Calculated properties

Compound	Space group	Functional	Result
AlTi6O3	#194	DFT-r2SCAN	shear elastic modulus 123 GPa; elastic modulus 303 GPa
Sc2FeAl4Ge2	#139	DFT-r2SCAN	nearest-neighbour bond length d(Fe–Al) 2.40 Å; nearest-neighbour bond length d(Sc–Ge) 2.77 Å